Task: estimate the LDA result for ZnCa4O5 (space group I4/mmm, No. 139).
Answer: volume of the unit cell 250.6 Å³, number of formula units Z 2 and volume per atom 12.53 Å³

Q: What does PBE+U give for MnAg3As2O8 (space group C2/c, No. 15)?
A: The unit cell volume is 761.0 Å³ and the number of atoms in the cell is 56.